First-principles data

Crystal & Symmetry & Theory & Result \\
\hline
α-BeSO4 & - & GGA-PBE & unit cell volume (Z = 2) 148.1 Å³; volume per atom 12.34 Å³ \\
V3O & C2/m, monoclinic & r²SCAN & unit cell volume 89.92 Å³; number of atoms in the cell 8 \\
Ga3InAs2Sb2 & P3m1, trigonal & GGA-PBE & unit cell volume 227.3 Å³; number of formula units Z 1; volume per atom 28.41 Å³ \\
HgSn3Pb2S6 & Cm, monoclinic & vdW-DF2 & unit cell volume 697.8 Å³; number of atoms in the cell 24 \\